Computed values

At the DFT (r2SCAN) level, Sc3Zn2 (P4/mmm) shows a nearest neighbours (Sc–Zn) of 2.88 Å and a nearest neighbours (Sc–Sc) of 3.29 Å.
According to r2SCAN+rVV10, amorphous B55Si45 oxide (remark: a learned potential made the glass; the cells have voids) has a mean Born charge (B) of 2.24 e, a mean Born charge (O) of -1.55 e and a mean Born charge (Si) of 3.24 e.
At the PBEsol+D3(BJ) level, substitutional Pb on the P site (3-fold site) in MgP2 (Cmce) (on 1 of 48 sublattice sites) (remark: doubtful: the moment doesn't fit the electron count, so bands are partly filled on this k-mesh) shows a net spin moment of the cell of 0.503 μB and a largest spin moment on one atom of 0.167 μB.
According to DFT (r2SCAN), MgGa6 (P4/mmm) has a states at the Fermi level per eV per atom of its element (Ga 4s) of 0.10 and a states at the Fermi level per eV per atom of its element (Ga 4p) of 0.27.